Computed values

| Formula | Space group | Case | Theory | Result |
|---|---|---|---|---|
| GaFe2Ti3 | P4/mmm | - | r2SCAN | ε′(633 nm) 4.3; imaginary part of the dielectric constant at a wavelength of 633 nm 25 |
| AlCsGeSe3 | Cmcm | - | r²SCAN+rVV10 | c-axis electron effective mass 0.071 mₑ; electron effective mass along a 1.9 mₑ; electron effective mass along b 39 mₑ |
| VC10N2H8F3 | I222 | - | r²SCAN + spin-orbit coupling | μ_orb of V (spins ∥ b) -0.041 μ_B; V orbital magnetic moment (spin quantization axis along a) -0.031 μ_B |
| Zn2PbHgS3Se | Cm | - | HSE06 | ⟨dNN⟩ (Pb site, 4-fold coordination) 2.887 Å |
| Zn9Ti2Zr | R-3m | - | r2SCAN | DOS(EF) 0.39 per eV per atom |
| C3H2N2O3 | P21/c | - | r²SCAN+rVV10 | band-gap shift per unit pressure -48.6 meV/GPa; calculated dE_g/d ln V 0.93 eV; calculated logarithmic volume derivative of the minimum direct bandgap 1.23 eV; bulk modulus (K) 19.2 GPa |
| Cd2TeS | I-42d | at 300 K | r²SCAN+rVV10 | κph ∥ a 3.8 W/(m K); b-direction phonon thermal conductivity kph 3.8 W/(m K); κL,c 3.7 W/(m K) |
| CaNa4Cl6 | Cmcm | - | r2SCAN | hull distance 18 meV atom⁻¹; cohesive energy of the solid 3.54 eV atom⁻¹; calculated density 2.27 g cm⁻³ |